{"formula": "C6H6CdN4O4", "sg": "P-1", "xc": "r²SCAN+rVV10", "effective mass of electrons [m_e]": 6.60}
{"formula": "KNaCl2", "sg": "R-3m, rhombohedral", "xc": "r²SCAN+rVV10", "effective mass of electrons [m_e]": 0.43}